First-principles data

According to PBEsol, Ba$_{2}$ZrSTe$_{2}$Se in Immm has a unit cell volume of 442.9 Å³ and a number of formula units Z of 2.

According to rev-vdW-DF2, Cd2Al2S2Se3 in P-3m1 has a cell volume of 211.6 Å³ and a number of atoms in the cell of 9.

According to PBE, Ga4SnSe7 in Pc has a volume of the unit cell of 677.5 Å³, a number of formula units Z of 2 and a volume per atom of 28.23 Å³.

At the r²SCAN level, CaAu$_{12}$ in I4/mmm shows a unit cell volume (26 atoms) of 499.2 Å³ and a volume per atom of 19.20 Å³.

According to PBE+D3(BJ), cubic aluminum phosphide has a volume of the unit cell (8 atoms) of 164.3 Å³.

According to PET-OMAD-S (machine-learned potential), PbGe$_{2}$ in P3m1 has a unit cell volume (12 atoms) of 336.6 Å³.

At the PBEsol level, MgHf$_{3}$N$_{4}$ in Pm-3m shows a unit cell volume of 89.12 Å³ and a number of formula units Z of 1.

According to revPBE+D3(BJ), Cd$_{5}$Se$_{4}$Te in I-4m2 has a cell volume V (20 atoms) of 592.0 Å³.

At the r2SCAN+rVV10 level, NaLaSnSe4 in Ama2 shows a unit cell volume (Z = 4) of 780.1 Å³.

At the optPBE-vdW level, BaLaPt$_{2}$Bi$_{2}$ in P-3m1 shows a unit cell volume (6 atoms) of 178.8 Å³ and a volume per atom of 29.79 Å³.

According to r²SCAN, Zr$_{3}$V$_{3}$Ga$_{8}$ in Immm has a cell volume (28 atoms) of 463.1 Å³.

At the r²SCAN level, Sc$_{5}$PdPt$_{2}$ in Pbam shows a volume of the conventional unit cell of 314.4 Å³, a number of formula units Z of 2 and a volume per atom of 19.65 Å³.

According to PBEsol, SnZn3O4 in P3m1 has a conventional cell volume (Z = 1) of 105.7 Å³ and a volume per atom of 13.21 Å³.

According to mBEEF, CaWS$_{4}$ in I4$_{1}$/a has a cell volume (24 atoms) of 609.8 Å³ and a volume per atom of 25.41 Å³.

At the rVV10 level, AuPS$_{2}$ in Cm shows a cell volume of 180.4 Å³ and a number of atoms in the cell of 8.

According to SevenNet-l3i5 (machine-learned potential), Mn$_{4}$GaAl in Cmmm (remark: doubtful: it relaxed to a cell whose proportions differ from the given one's by over 8%) has a unit-cell volume of 146.4 Å³ and a number of formula units Z of 2.

According to r²SCAN, Mo$_{4}$CoSi in I422 has a unit-cell volume (Z = 2) of 169.5 Å³.

According to r²SCAN, Li$_{3}$Mn$_{3}$O$_{8}$ in Pmna has a unit-cell volume of 263.8 Å³ and a number of atoms in the cell of 28.

According to LDA, InGa$_{5}$PSb$_{5}$ in Pmm2 has a conventional cell volume of 327.1 Å³ and a number of formula units Z of 1.

At the PBEsol level, Be$_{2}$SnSiAs$_{4}$ in I-4 shows a unit cell volume of 324.4 Å³, a number of atoms in the cell of 16 and a volume per atom of 20.28 Å³.

At the HSE06 level, Ga$_{5}$PAs$_{2}$Sb$_{2}$ in Imm2 shows a conventional cell volume of 492.4 Å³ and a number of atoms in the cell of 20.

At the r²SCAN level, La$_{3}$InO$_{6}$ in Cmc2$_{1}$ shows a unit cell volume (Z = 4) of 658.4 Å³.

According to r2SCAN+rVV10, Rb$_{3}$Sm$_{2}$TbTe$_{6}$ in C2/m has a cell volume of 901.9 Å³, a number of formula units Z of 2 and a volume per atom of 37.58 Å³.

At the r²SCAN level, Gd$_{2}$Mg$_{2}$O$_{5}$ in P-1 shows a volume of the unit cell (72 atoms) of 933.1 Å³.